First-principles data

EuMgSi2O6 (space group C2/c, monoclinic) by r2SCAN meta-GGA → ΔHf -3.14 eV per atom
lutetium plutonium selenide LuPuSe2 (space group R-3m, rhombohedral) by r2SCAN meta-GGA → nearest-neighbour Lu–Se distance 2.80 angstrom, nearest-neighbour Pu–Se distance 2.97 angstrom
hexagonal La2O3, Al–Si complex (AlLa–SiLa) by HSE06 hybrid DFT → complex binding energy for Fermi level at the host's own trapped hole's level (positive if bound) 0.00 eV, complex binding energy for Fermi energy at mid-gap (positive if bound) -0.06 eV
Ba-Rh-Pd-Au compound Ba6Rh2PdAu (space group R3, rhombohedral) by r2SCAN meta-GGA → principal EFG component Vzz at the Pd site -3.18 ×10²¹ V/m², EFG asymmetry parameter η at the Pd site 0.00, unsigned quadrupole coupling constant (QCC) of Pd 50.8 MHz, highest NQR transition frequency for Pd 15.2 MHz
calcium palladium silicide CaPd4Si3 (space group P4/mmm, tetragonal) by r2SCAN meta-GGA → elastic shear modulus 42.2 GPa, Young's modulus (Y) 115 GPa, Poisson's coefficient ν 0.36, theoretical density 6.92 g cm⁻³, bulk modulus (K) 133 GPa, elastic anisotropy index Aᵁ 1.0
magnesium scandium gallium oxide MgScGaO4 (space group P2/m, monoclinic) by HSE06 with spin-orbit coupling where it matters, at 300 K → HSE06 electron DOS mass 0.41 m_0
rubidium uranium plutonium oxide RbUPuO6 (space group C2/m, monoclinic) by r2SCAN+U → plutonium 6d occupation number per atom 1.5, occupied Pu 6d band centre relative to the VBM -3.39 eV, plutonium 5f occupation number per atom 4.6, occupied Pu 5f band centre relative to the VBM -1.81 eV, oxygen 2p occupation number per atom 4.6, occupied O 2p band centre relative to the VBM -2.45 eV
La-Ag-Ga compound La3Ag2Ga (space group P4/mmm, tetragonal) by r2SCAN meta-GGA → net magnetization 0.06 μB per atom
MgCrP2O7 (space group C2, monoclinic) by r2SCAN+U → energy above hull (E_hull) 25 meV/atom, theoretical density 3.43 g cm⁻³
MoSBr3 (space group C2/c) by r2SCAN+U+rVV10 → maximum spin moment within an atomic sphere 1.49 μ_B, energy of the lowest competing magnetic order relative to the lowest altermagnetic order -0.8 meV per magnetic atom
potassium sodium tin phosphide K3Na2SnP3 (space group Cmce, orthorhombic), antisite Na on the K sublattice (NaK), Wyckoff site 8f, x = 0, y = 0.24, z = 0.18 by r2SCAN+rVV10 with HSE06 band edges → number of unpaired electrons per defect of charge +1 1, number of unpaired electrons per defect of charge 0 0.00
ordered NiSi0.25Ge0.75 (space group Pm, monoclinic), (010) in-plane biaxial strain of +3% by DFT-LDA → cell volume per atom 12.7 A^3/atom
Sb4PSe7 (space group P-3m1), wavelength: 550, thickness: 10 by r2SCAN, from the optical spectrum → intraband plasma frequency 2.23 eV
paraelectric SbSI by r2SCAN+rVV10 → principal EFG component Vzz at the Sb site -20.0 ×10²¹ V/m², EFG asymmetry parameter η at the Sb site 0.10, unsigned quadrupole coupling constant (QCC) of Sb 263 MHz, highest NQR transition frequency for Sb 78.7 MHz, principal EFG component Vzz at the S site -6.89 ×10²¹ V/m², EFG asymmetry parameter η at the S site 0.93
potassium cobalt bromide K2CoBr4 (space group P21/m, monoclinic) by r2SCAN+U+rVV10 → energy above hull (E_hull) 0.0 meV/atom, theoretical density 3.38 g cm⁻³
Sc2S2BrCl (space group Pmm2, orthorhombic) by r2SCAN with spin–orbit coupling → spin-splitting energy ΔE (VB) 0.00 meV, spin splitting ΔCB 3 meV